Within r²SCAN+rVV10, GaCsS₂-mC16 (at T = 300 K) is found to have a cubic forces at classical thermal displacements percent of harmonic of 21, a four phonon percent of heat carrying phonons scattering of 17 and a tunnelling percent of conductivity of 5. KNbTe2 [P63/mmc] was studied in r²SCAN, where its formation energy equals -0.8 eV per atom. Within GGA-PBEsol, SnFe₅ [P3̄m1, trigonal] ((0001) biaxial strain, ε = -1.5%) is found to have a net magnetic moment of 1.8 μB per atom. TeI4 [I41/amd] was studied in LDA, where its lattice constant a equals 16.377 Å and its lattice constant c equals 11.379 Å. Experiment gives it a = 16.12, c = 11.2 Å (tetragonal, X-ray diffraction). Within r²SCAN, In₄GeSb₂Te [I4̄2m, tetragonal] is found to have a density of 5.51 g/cm³ and a cohesive energy of 2.85 eV/atom. Within r²SCAN shifted to the HSE06 gap + SOC, Bi₂Ag₂O₂SeS [P4mm, tetragonal] is found to have a refractive index at long wavelengths of 3.25, an electronic permittivity of 10.6, a refractive index at 589 nm of 4.01, a birefringence at long wavelengths of 0.157, a birefringence at 589 nm of 0.080 and an onset of direct absorption at 1 per μm of 1.36 eV. CuNiSrP₂(112) surface [I4̄m2, tetragonal] (spin-paired calculation) was studied in r²SCAN, where its work function equals 3.5 eV. Ge4SeTe3 [Cmmm] was studied in HLE17 (remark: doubtful), where its hole mass (harmonic mean over directions) equals 0.057 m_e. Within r²SCAN + SOC, valence-band holes in VCu₃Te₃Se [R3m, rhombohedral] (remark: The undoped crystal's own electrons and holes change the coefficient by 10 μV/K or more up to 10¹⁸ per cm³ at 600 K and up to 10¹⁹ at 900 K, and the second set's often at heavier doping and lower temperature too. Those values hang on the gap, and on giving electrons and holes the same relaxation time. r2SCAN usually makes a gap too narrow. HSE06 gives these bands a gap of 1.03 eV) is found to have a highest power factor over relaxation time (with a coefficient of at least 100 microvolt per K, 300 K) of 2.6 ×10¹⁰ W/(m K² s) and a highest power factor over relaxation time (with a coefficient of at least 100 microvolt per K, 600 K) of 23 ×10¹⁰ W/(m K² s). CuNb₃ [P4/nmm, tetragonal] was studied in r²SCAN, where its elastic constant (C11) equals 247 GPa, its elastic constant (C12) equals 141 GPa, its elastic constant (C13) equals 126 GPa, its elastic constant (C33) equals 279 GPa, its elastic constant (C44) equals 22.8 GPa and its elastic constant (C66) equals 46.8 GPa. Within PET-OMat-S (machine-learned potential), PtIrCo₄Ti₂ [P4/mmm, tetragonal] (superlattice period 1 + 1) is found to have a shear modulus (Hill average) of 121.7 GPa, a Young's modulus (Hill average) of 304.2 GPa, an elastic constant C11 of 318.8 GPa, an elastic constant C12 of 170.4 GPa, an elastic constant C13 of 137.7 GPa and an elastic constant C33 of 297.2 GPa. Within r²SCAN, Zn₂Co₂AgAu₂ [C2/m, monoclinic] is found to have a mean distance from the Co site to its 13 nearest neighbours of 2.704 Å. Within r²SCAN, Pb₃Lu [Pm3̄m, cubic] is found to have a reflectance (450 nm) of 67 %, a reflectance (550 nm) of 71 %, a reflectance (633 nm) of 74 % and a reflectance (650 nm) of 74 %. Hg₃Tl₂S₄ [C2/c, monoclinic] was studied in r²SCAN+rVV10, where its energy above hull equals 0.0 meV/atom, its cohesive energy equals 2.45 eV/atom, its density equals 8.26 g/cm³ and its formation energy with spin-orbit coupling equals -0.288 eV/atom. Within GGA-PBEsol, C₃Si [Pmma, orthorhombic] ((001) biaxial strain, ε = +1.5%) is found to have an energy relative to the unstrained cell of 6.601 meV/atom and a mean in-plane stress, positive in tension of 8.760 GPa. the Ca₀.₅Pb₀.₅Zr₀.₅Sn₀.₅O₃/SrHfO₃ heterojunction, (001) orientation, at the in-plane lattice constant of SrHfO₃ was studied in a dielectric-dependent hybrid + SOC (remark: this method failed a lab check: barrier for electrons), where its electron barrier from the first layer into the second equals 0.751 eV. CaSrGe₄ [Immm, orthorhombic] was studied in r²SCAN, where its mean Bader basin volume (Sr) equals 19.8 Å³, its mean Bader basin volume (Ca) equals 15.2 Å³ and its mean Bader basin volume (Ge) equals 28.1 Å³. Within r²SCAN, TaCu₃Te₂S₂ [Cmm2, orthorhombic] is found to have a bulk over shear modulus of 1.54, a longitudinal sound speed of 3.47 km/s, a transverse sound speed of 2.05 km/s, a mean sound speed of 2.27 km/s, a Debye temperature of 236 K and a minimum lattice thermal conductivity of 0.51 W/(m K). Within r²SCAN, Zn₂Ni₄Sr₃ [C2/m, monoclinic] is found to have a mean Bader charge (Sr) of 1.24 e, a mean Bader charge (Ni) of -0.77 e and a mean Bader charge (Zn) of -0.33 e. PtZr₃ [Cmcm, orthorhombic] was studied in r²SCAN, where its states at the Fermi level equals 0.99 per eV per atom. Ni₃Co₃Ta₂ [Pmmm, orthorhombic] was studied in r²SCAN + SOC, where its spin magnetisation equals 0.09 T. The (110) surface of TaRu16Si15 [Fm-3m] was studied in PET-MAD, where its adsorption energy of whole H2 by a learned potential, which relaxed the structures equals -0.49 eV. Zn₂Au₇Ag₃ [P2/m, monoclinic] was studied in r²SCAN, where its field gradient Vzz (Zn) equals -6.26 ×10²¹ V/m², its field gradient's asymmetry (Zn) equals 0.78, its quadrupole coupling size (Zn) equals 18.5 MHz and its highest NQR line (Zn) equals 5.06 MHz. VNa₂KO₄(100) surface [I4̄2m, tetragonal] (8.6 Å thin film) was studied in GGA-PBEsol, where its surface electron affinity equals 2.7 eV. Within GGA-PBEsol, GaTi₃ [I4/mmm, tetragonal] (remark: doubtful) is found to have a Drude plasma energy (along c) of 2.206 eV and a resistivity times mean free path, ρλ (along c) of 25.34 10⁻¹⁶ Ω m². Within PET-OMAD-S (machine-learned potential), Mo₃WC₄ [P6̄m2, hexagonal] is found to have a shear modulus (Hill average) of 221.7 GPa, a Young's modulus (Hill average) of 544.4 GPa, an elastic constant C11 of 578.6 GPa, an elastic constant C12 of 173.6 GPa, an elastic constant C13 of 187.0 GPa and an elastic constant C33 of 778.6 GPa. TiBa₂OF₆ [Cc, monoclinic] was studied in r²SCAN, where its static dielectric constant equals 12. Within r²SCAN, V₂IrBaO₈ [P3̄, trigonal] (remark: has imaginary modes; without LO-TO splitting) is found to have a highest zone-center phonon frequency of 944 cm⁻¹. A random alloy of Ni0.5Mn0.5TiO3 [R-3] was studied in r²SCAN+U, where its mean sizes of spin moments in atomic spheres (Mn) equals 4.12 μB and its mean sizes of spin moments in atomic spheres (Ni) equals 1.70 μB. AlN (aluminium nitride) [P4₂/mnm, tetragonal] (at T = 600 K) was studied in r²SCAN, where its lattice thermal conductivity (a) equals 81 W/(m K), its lattice thermal conductivity (b) equals 81 W/(m K) and its lattice thermal conductivity (c) equals 120 W/(m K). Within a dielectric-dependent hybrid + SOC, β-Al1.25Ga0.75O3/β-Al0.75In0.25GaO3 on β-Al1.25Ga0.75O3(010) (remark: this method failed a lab check: barrier for holes) is found to have a hole barrier from the first layer into the second of -0.162 eV. Bi₈Ni₈SI [P4, tetragonal] was studied in r²SCAN, where its states at Fermi level with spin-orbit coupling equals 0.55 per eV per atom.